Computed values

r2SCAN meta-GGA gives potassium zirconate (Pnma) a cell volume V (24 atoms) of 427.4 Å³ and a volume per atom of 17.81 Å³.
PET-OMAD-S (machine-learned potential) predicts that YAlN2 (Ima2) has a cell volume V (Z = 8) of 448.8 Å³.
r2SCAN meta-GGA predicts that Zr2RuZn (P4/mmm) has a cell volume V (4 atoms) of 71.45 Å³.
DFT-LDA predicts that pyrite-type GeN2 has a cell volume V of 100.4 Å³ and a number of atoms in the cell of 12.